According to r2SCAN meta-GGA, MgZrFe4 [F-43m] has an electrons per atom (filled shells, Zr 4d) of 3.4, a band centre from the Fermi level (filled shells, Zr 4d) of -2.11 eV, an electrons per atom (filled shells, Fe 3d) of 6.8 and a band centre from the Fermi level (filled shells, Fe 3d) of -2.28 eV.

At the r2SCAN meta-GGA level, LaAu3In7 [R-3c, no. 167] shows an electrons per atom (filled shells, In 5s) of 1.2, a band centre from the Fermi level (filled shells, In 5s) of -5.52 eV, an electrons per atom (filled shells, In 5p) of 2.1 and a band centre from the Fermi level (filled shells, In 5p) of -3.44 eV.